First-principles data

| crystal | symmetry | functional | result |
|---|---|---|---|
| Zr2CN | P-3m1, trigonal | PBEsol | cell volume 147.5 Å³; number of formula units Z 3 |
| Ag2ZrBr6 | R-3, rhombohedral | r2SCAN+D4 | unit cell volume (hexagonal axes) 783.8 Å³; number of atoms in the cell 27 |
| Sm2FeGe4 | Amm2, orthorhombic | PBEsol | unit cell volume (Z = 2) 271.2 Å³ |
| Mg15BeSn15SiP32 | P-4, tetragonal | r2SCANh | volume of the unit cell 1551 Å³; number of formula units Z 1 |
| Mg3CoPd12 | P4/mmm, tetragonal | r²SCAN | conventional cell volume (16 atoms) 239.2 Å³ |
| MgCdZn4Se2Te4 | C222, orthorhombic | PBEsol | unit cell volume 665.5 Å³; number of formula units Z 2 |
| CdZrAg | P63/mmc, hexagonal | LDA | unit cell volume (6 atoms) 110.8 Å³ |
| Cr4TiCN4 | P3m1 | SevenNet-l3i5 (machine-learned potential) | volume of the conventional unit cell 85.98 Å³; number of formula units Z 1 |
| Ti4ZnRh | P4/nmm, tetragonal | PBEsol | unit cell volume 183.4 Å³; number of atoms in the cell 12 |
| CsCl-type LuPd | Pm-3m | rev-vdW-DF2 | unit-cell volume (Z = 1) 39.84 Å³ |
| antiperovskite Ti3AlN | - | LAK | volume of the conventional unit cell (Z = 1) 71.57 Å³ |
| CdCu2SiSe4 | Pmn21, orthorhombic | MACE-MPA-0 (machine-learned potential) | volume of the unit cell (16 atoms) 371.6 Å³ |